Simulation summary

Crystal & Space group & System & Functional & Remark & Result & measured \\
\hline
monoclinic Y$_4$Mg$_5$In intermetallic & C2/m, no. 12 & - & r2SCAN meta-GGA & - & states at the Fermi level 0.61 per eV per atom & - \\
AlN & F-43m & - & r2SCAN meta-GGA & - & density 3.26 g/cm³; cohesive energy 5.80 eV/atom & AlN (hexagonal, P63mc): cohesive energy = 5.8 eV per atom (atomization energy from thermochemical data at 298 K); AlN (point group 6mm, P63mc): density = 3.26 g/cm³ \\
C6H4N2S3 & Cc & - & r2SCAN+rVV10 & - & bulk modulus 13 GPa & - \\
P4/mmm FePt(101) on I4/mcm Pt3Ge(101) & - & - & r2SCAN+rVV10 & - & work of separation 3.74 J/m²; shortest distance across 2.56 Å; contact potential -0.52 eV & - \\
orthorhombic sodium titanium fluoride (NaTiF$_4$) & Pbcn, no. 60 & - & r2SCAN+U shifted to the HSE06 gap & - & refractive index at 589 nm (along a) 1.46; refractive index at 589 nm (along b) 1.45; refractive index at 589 nm (along c) 1.50 & - \\
θ-Al$_2$O$_3$ & C2/m, no. 12 & aluminum-site vacancy & r2SCAN meta-GGA & - & transition level above valence band (0/-1) 0.45 eV; transition level above valence band (-1/-2) 1.16 eV & - \\
rhombohedral YMn2Cd & R3m & - & MACE-MPA-0 (machine-learned potential) & - & lowest optical phonon at the zone centre (negative if imaginary) 109.9 cm⁻¹ & - \\
rhombohedral calcium yttrium magnesium selenide (Ca$_3$Y$_3$MgSe$_8$) & R$\bar{3}$m, no. 166 & - & r2SCAN+rVV10 & - & mean Bader charge (Ca) 1.47 e; mean Bader charge (Y) 1.90 e; mean Bader charge (Mg) 1.69 e; mean Bader charge (Se) -1.48 e & - \\
monoclinic PtTeSe$_4$ & C2/m, no. 12 & platinum-site vacancy & r2SCAN+rVV10 with HSE06 band edges & further charges may be stable & transition level above valence band (0/-4) 0.33 eV; transition level below conduction band (0/-4) 0.10 eV & - \\
trigonal lithium lead plutonium bromide (LiPbPuBr$_6$) & P$\bar{3}$1c, no. 163 & - & r2SCAN+rVV10 & - & magnetisation 0.20 T & - \\
BiBr2I & P63/mmc & - & GGA-PBEsol & - & energy of formation -0.3 eV per atom & - \\
monoclinic C$_{10}$H$_{10}$Br$_4$Cl$_2$CuN$_2$ & C2/c, no. 15 & - & HSE06 hybrid DFT & - & sizes of the largest moments within atomic spheres (Cu) 0.60 μB & - \\
tetragonal Ca$_2$Rh$_4$ZnSn$_3$ intermetallic & P$\bar{4}$m2, no. 115 & - & r2SCAN meta-GGA & - & permittivity at 633 nm (ε1) -6.6; permittivity at 633 nm (ε2) 16 & - \\
tetragonal mercury beryllium sulfide (Hg$_3$BeS$_4$) & I$\bar{4}$2m, no. 121 & - & r2SCAN meta-GGA & - & powder d 45.1 pm/V; largest d with pump and harmonic polarised alike 61.6 pm/V; Miller ratio 0.136 pm/V & - \\
chalcopyrite AgInS$_2$ & - & - & strained cells' levels (r2SCAN, without spin-orbit coupling) & - & electrons' deformation potential 4.1 eV & - \\
orthorhombic PdSn & - & - & r2SCAN meta-GGA & - & unscreened plasma energy of free electrons 5.25 eV; least unscreened plasma energy over polarisations 4.76 eV; lowest plasmon 15.07 eV; plasmonic quality −ε1/ε2 at 633 nm 0.21; sunlight absorbed by an opaque piece 38 %; daylight through a 10 nm film 20 % & - \\
Mg2V2O7 & P-1 & - & r2SCAN meta-GGA & - & highest mode slope 2.4 cm-1/GPa; highest mode Gruneisen parameter 0.19; bulk modulus 84 GPa & - \\
cubic cesium technetium bromide (Cs$_2$TcBr$_6$) & Fm$\bar{3}$m, no. 225 & - & r2SCAN+rVV10 & - & nearest neighbours (Tc–Br) 2.53 Å; nearest neighbours (Cs–Br) 3.76 Å & - \\
Ca3Y3MgS8 & R-3m & - & r2SCAN meta-GGA & - & interband ε2 (0.5 eV) 0.14; interband ε2 (0.75 eV) 0.03; interband ε2 (1 eV) 0.01; interband ε2 (1.25 eV) 0.02; interband ε2 (1.5 eV) 0.59; interband ε2 (2 eV) 0.20 & - \\
tetragonal Zr$_2$FePd intermetallic & P4/mmm, no. 123 & - & vdW-DF-cx & - & density of states within about 0.4 eV of the Fermi level 0.921 states/eV per atom; spin polarisation near the Fermi level 10.65 %; largest spin moment on one atom 1.227 μB & - \\
orthorhombic H$_3$GaNF$_3$ & Aem2, no. 39 & +2.25% biaxial strain in (010), no Poisson relaxation & r2SCAN meta-GGA & - & energy relative to the unstrained cell 2.246 meV/atom; mean in-plane stress, positive in tension 2.437 GPa & - \\
monoclinic CuAsF$_5$ & C2/c, no. 15 & - & r2SCAN+U+rVV10 & - & mean Bader basin volume (Cu) 9.4 Å³; mean Bader basin volume (As) 14.7 Å³; mean Bader basin volume (F) 13.3 Å³ & - \\
monoclinic rubidium potassium silver fluoride (Rb$_3$K$_2$AgF$_6$) & C2/m, no. 12 & - & r2SCAN meta-GGA & - & theoretical band gap 3.6 eV & - \\
tetragonal Ta$_2$Pd$_9$Cu intermetallic & P4/mmm, no. 123 & - & r2SCAN meta-GGA & - & unscreened plasma energy of free electrons 2.99 eV; least unscreened plasma energy over polarisations 2.17 eV; lowest plasmon 9.17 eV; sunlight absorbed by an opaque piece 40 %; daylight through a 10 nm film 11 %; width of hyperbolic range 0.00 eV & - \\